ZrTiMn2Co2 (P-4m2) / PBEsol+DMFT / γ: 38.910 mJ/(mol K²)
trigonal CoNi3Pt2 (P3m1) / PBEsol+DMFT / γ: 85.56 mJ/(mol K²)
A15 Cr3Pt (Pm-3n) / PET-OMAD-S (machine-learned potential) / softest optical mode frequency at q = 0 (negative if unstable): 82.11 cm^-1 / mean linear expansion coefficient α at 300 K: 9.012 ppm/°C / thermodynamic Grüneisen parameter γth at 300 K: 2.264 / constant-pressure heat capacity (Cp) at 300 K: 93.84 J/(mol K) / S(298.15 K): 116.44 J/(mol K)
tetragonal CsTlTe2Se4 (I-42m) / r²SCAN+rVV10 / energy above hull (E_hull): 84 meV per atom / atomization energy per atom: 2.73 eV per atom / density of states at the Fermi energy: 0.22 per eV per atom / Sommerfeld parameter γ from the bare DOS at EF: 4.08 mJ/(mol K²) / crystallographic density Dx: 5.82 g/cm^3 / formation energy with SOC: -0.365 eV per atom
amorphous In93Si7 oxide / r²SCAN+rVV10 (remark: a learned potential made the glass) / vibrational entropy S_vib at 300 K: 2.63 k_B per atom / ZPVE: 63.4 meV per atom
monoclinic Sr2CaIn2Bi4 (C2/m) / r²SCAN+rVV10 / energy above hull (E_hull): 31 meV per atom / atomization energy per atom: 3.10 eV per atom / density of states at the Fermi energy: 0.25 per eV per atom / Sommerfeld parameter γ from the bare DOS at EF: 5.40 mJ/(mol K²) / crystallographic density Dx: 7.19 g/cm^3 / formation energy with SOC: -0.685 eV per atom
hexagonal GeSi3 (P-6m2) / r²SCAN / softest optical mode frequency at q = 0 (negative if unstable): 74.50 cm^-1 / mean linear expansion coefficient α at 300 K: 3.342 ppm/°C / α⊥c(300 K): 3.182 ppm/°C / CTE ∥ c at 300 K: 3.662 ppm/°C / thermodynamic Grüneisen parameter γth at 300 K: 0.552 / constant-pressure heat capacity (Cp) at 300 K: 82.48 J/(mol K)
hexagonal Ba2NiCuAs2 (P-6m2), using the Sr2NiCuAs2 cell parameters / PBEsol+DMFT / γ: 8.238 mJ/(mol K²)
Y4AlAt5 (C2/m) / r²SCAN+rVV10 / energy above hull (E_hull): 15 meV per atom / density of states at the Fermi energy: 0.41 per eV per atom / Sommerfeld parameter γ from the bare DOS at EF: 9.6 mJ/(mol K²) / crystallographic density Dx: 6.56 g/cm^3 / formation energy with SOC: -0.887 eV per atom
BaCuSeO6 (P312) / PBEsol+DMFT / γ: 10.737 mJ/(mol K²)
orthorhombic Y3Ni2Sn7 (Cmmm) / r²SCAN / energy above hull (E_hull): 55 meV per atom / atomization energy per atom: 4.22 eV per atom / density of states at the Fermi energy: 0.30 per eV per atom / Sommerfeld parameter γ from the bare DOS at EF: 8.4 mJ/(mol K²) / crystallographic density Dx: 7.27 g/cm^3 / formation energy with SOC: -0.507 eV per atom
orthorhombic Mg5ZnIn6 (Immm) / r²SCAN / energy above hull (E_hull): 35 meV per atom / atomization energy per atom: 2.13 eV per atom / density of states at the Fermi energy: 0.36 per eV per atom / Sommerfeld parameter γ from the bare DOS at EF: 10.2 mJ/(mol K²) / crystallographic density Dx: 5.45 g/cm^3
orthorhombic SrPdAuGe2 (F222) / PBEsol+DMFT / γ: 5.215 mJ/(mol K²)
tetragonal Ti2RuGa2 (P4/mbm) / r²SCAN / energy above hull (E_hull): 89 meV per atom / atomization energy per atom: 4.80 eV per atom / density of states at the Fermi energy: 0.18 per eV per atom / Sommerfeld parameter γ from the bare DOS at EF: 2.05 mJ/(mol K²) / crystallographic density Dx: 7.42 g/cm^3
monoclinic Sc3Ni2Si4 (C2/m) / r²SCAN / energy above hull (E_hull): 24 meV per atom / atomization energy per atom: 5.29 eV per atom / density of states at the Fermi energy: 0.39 per eV per atom / Sommerfeld parameter γ from the bare DOS at EF: 8.19 mJ/(mol K²) / crystallographic density Dx: 4.35 g/cm^3
CoIn2O4 (Fd-3m) / r²SCAN+U / heat capacity at constant volume (50 K): 21.0 J/(mol K) / heat capacity at constant volume (100 K): 57.4 J/(mol K) / heat capacity at constant volume (200 K): 112.7 J/(mol K) / heat capacity at constant volume (298 K): 140.0 J/(mol K) / heat capacity at constant volume (600 K): 164.5 J/(mol K) / heat capacity at constant volume (1000 K): 170.8 J/(mol K)